DFT results

We ran PBEsol on Ca3O4Sr (R-3m) and found that its volume of the conventional unit cell (hexagonal axes, 24 atoms) is 344.0 Å³ and its volume per atom is 14.34 Å³.
We ran PBEsol on AlN5Sc3Y (I4mm) and found that its conventional cell volume is 228.4 Å³ and its number of atoms in the cell is 20.
We ran r2SCAN on CGeSn (Imma) and found that its unit cell volume is 243.3 Å³ and its number of formula units Z is 4.
We ran optB88-vdW on Al2Co2Ge (P-3m1) and found that its unit cell volume is 67.70 Å³ and its number of atoms in the cell is 5.
When boron monoselenide (BSe) (Fmm2) is calculated with r²SCAN+D3(BJ), the cell volume is 262.5 Å³, the number of formula units Z is 8 and the volume per atom is 16.40 Å³.
We ran SevenNet-0 (machine-learned potential) on CuGe2InO6 (R3) and found that its unit-cell volume (hexagonal axes, Z = 3) is 321.9 Å³.
When CuF3Tl (Pm-3m) is calculated with r²SCAN+rVV10, the conventional cell volume (5 atoms) is 67.23 Å³.
We ran MACE-MPA-0+D3(BJ) (machine-learned potential) on Mg2O5Zn3 (Imm2) and found that its cell volume is 241.0 Å³ and its number of atoms in the cell is 20.
When LiPd4Sb3Sr2 (P-4m2) is calculated with PET-OMat-S (machine-learned potential), the unit cell volume (Z = 1) is 229.0 Å³.
We ran r2SCAN on ErIrSi (Pnma) and found that its conventional cell volume (Z = 4) is 209.3 Å³.
We ran r²SCAN+rVV10 on GeSnTe2 (R3m) and found that its unit-cell volume (hexagonal axes, 12 atoms) is 355.8 Å³.
We ran PET-OMat-S+D3(BJ) (machine-learned potential) on 2H-tungsten(IV) selenide and found that its conventional cell volume (6 atoms) is 120.0 Å³ and its volume per atom is 19.99 Å³.
When Ag3Cl4Cu (P-43m) is calculated with GFN1-xTB (tight binding), the unit cell volume is 205.0 Å³ and the number of atoms in the cell is 8.
When beta-silver monoiodide is calculated with optB88-vdW, the volume of the unit cell (Z = 2) is 142.6 Å³ and the volume per atom is 35.64 Å³.
We ran PBEsol on IrCu3Al4 (Cmmm) and found that its volume of the unit cell (16 atoms) is 208.5 Å³.
We ran r²SCAN+D3(BJ) on Mo3Pt5 (Cmmm) and found that its volume of the unit cell is 240.3 Å³ and its number of formula units Z is 2.